Calculated properties

We ran DFT-r2SCAN on a-Si0.85Sc0.09Ta0.06O1.493N0.328 (remark: a learned potential made the glass) and found that its formation energy is -2.574 eV/atom.
When amorphous 71.8SiO2·19.2La2O3·9Al2O3 is calculated with DFT-r2SCAN (remark: a learned potential made the glass), the formation energy is -3.199 eV/atom.
When a-Ge25Si8Te40.9Se26.1 is calculated with r2SCAN+D3 (remark: a learned potential made the glass), the formation energy is -0.069 eV/atom.
We ran r2SCAN+D3 on a-Ge40Si19Te32.8S8.2 (remark: a learned potential made the glass) and found that its formation energy is 0.036 eV/atom.
We ran DFT-r2SCAN on a-Al0.59Si0.41O1.157N0.365 (remark: a learned potential made the glass) and found that its formation energy is -2.526 eV/atom.
When amorphous 42.4Al2O3·48.5SiO2·5.3Y2O3·3.8Sc2O3 is calculated with DFT-r2SCAN (remark: a learned potential made the glass), the formation energy is -3.125 eV/atom.
We ran r2SCAN+rVV10 on amorphous Sb29Se71 (remark: a learned potential made the glass) and found that its formation energy is -0.0997 eV/atom.
We ran DFT-r2SCAN on a-Si0.73La0.27O0.972N0.596 (remark: a learned potential made the glass) and found that its formation energy is -2.384 eV/atom.